Simulation summary

formula	space group	theory	result
BaSr$_5$S$_2$Se$_4$	C2/m	hybrid DFT (HSE06)	unit cell volume (24 atoms) 735.0 Å³
NaTl-type LiIn	-	DFT (r2SCAN)	conventional cell volume 318.4 Å³; number of atoms in the cell 16; volume per atom 19.90 Å³
Ag$_2$In$_5$Al	I4/mmm	DFT (r2SCAN)	cell volume 355.3 Å³; number of formula units Z 2; volume per atom 22.21 Å³
BaSr$_2$CuSbTe$_2$	P6$_3$/mmc	r2SCAN+rVV10	unit-cell volume 467.0 Å³; number of formula units Z 2
KTeOF$_3$	P2$_1$	DFT (r2SCAN)	unit cell volume (12 atoms) 230.3 Å³; volume per atom 19.19 Å³
Cu$_2$GeS$_3$	P31m	DFT (PBEsol)	unit cell volume (Z = 2) 217.6 Å³; volume per atom 18.13 Å³
Sn2Ge5Se7	R-3m	PET-OMAD-S (machine-learned potential)	unit-cell volume (hexagonal axes) 955.2 Å³; number of formula units Z 3
Cu$_3$NbS$_2$Te$_2$	Cmm2	DFT (PBE)	unit cell volume 366.2 Å³; number of atoms in the cell 16